{"formula": "Se3 Te1 W2", "sg": "P2/m", "xc": "rVV10", "formation enthalpy [eV atom⁻¹]": -0.32}
{"formula": "Mg4Be3S6Se", "sg": "R3m", "xc": "SevenNet-0 (machine-learned potential)", "formation enthalpy [eV atom⁻¹]": -1.12}
{"formula": "Ni3 S4 Tl2", "sg": "Fmmm", "xc": "r2SCAN+rVV10", "formation enthalpy [eV atom⁻¹]": -0.48}
{"formula": "Al1 As3 Ga3 Sb1", "sg": "Pm", "xc": "MS-PBEl", "formation enthalpy [eV atom⁻¹]": -0.31}
{"formula": "calcite-type FeBO3", "xc": "rVV10", "formation enthalpy [eV atom⁻¹]": -1.94}
{"formula": "Ge1 Mg4 P8 Sn3", "sg": "P1", "xc": "PET-OMAD-S (machine-learned potential)", "formation enthalpy [eV atom⁻¹]": -0.29}
{"formula": "Mo2 Te6 W1", "sg": "C2/m", "xc": "PET-OMat-S (machine-learned potential)", "remark": "doubtful: it includes the strain energy of another functional's geometry", "formation enthalpy [eV atom⁻¹]": -0.13}
{"formula": "Co1 Ge7 Y3", "sg": "Amm2", "xc": "r²SCAN", "formation enthalpy [eV atom⁻¹]": -0.56}